First-principles data

r²SCAN+rVV10 gives tetragonal MoO2(100) grown on rhombohedral RbNdSe2(10-14) a shortest nearest-neighbour distance across the interface of 2.43 Å and a dipole potential step across the interface of 1.54 eV.
r²SCAN+rVV10 predicts that TiSi2(010) (Cmcm) grown on hexagonal AlN(10-10) has a shortest nearest-neighbour distance across the interface of 1.86 Å and a dipole potential step across the interface of 2.07 eV.
r²SCAN+rVV10 gives cubic TiN(100) grown on cubic SnTe(100) a shortest nearest-neighbour distance across the interface of 3.04 Å and a dipole potential step across the interface of -1.06 eV.
r²SCAN+rVV10 predicts that orthorhombic VB(001) grown on orthorhombic TiP2S6(100) has a shortest nearest-neighbour distance across the interface of 1.88 Å and a dipole potential step across the interface of -1.27 eV.
r²SCAN+rVV10 predicts that orthorhombic Ni3B(010) grown on cubic SiGe(110) has a shortest nearest-neighbour distance across the interface of 2.13 Å and a dipole potential step across the interface of 0.03 eV.
r²SCAN+rVV10 predicts that hexagonal Mo2GaC(0001) grown on monoclinic La2Si2O7(001) has a shortest nearest-neighbour distance across the interface of 2.07 Å and a dipole potential step across the interface of 1.41 eV.
r²SCAN+rVV10 gives cubic YMg(100) grown on hexagonal SrAgP(10-10) a shortest nearest-neighbour distance across the interface of 2.68 Å and a dipole potential step across the interface of -0.56 eV.
r²SCAN+rVV10 predicts that cubic TaN(100) grown on tetragonal BiOI(001) has a shortest nearest-neighbour distance across the interface of 3.10 Å.
r²SCAN+rVV10 gives tetragonal BaAu2O4(112) grown on cubic GaP(110) a shortest nearest-neighbour distance across the interface of 1.56 Å.
r²SCAN+rVV10 predicts that orthorhombic Sr3P4(100) grown on cubic InP(110), coincidence cell 2 has a shortest nearest-neighbour distance across the interface of 2.20 Å.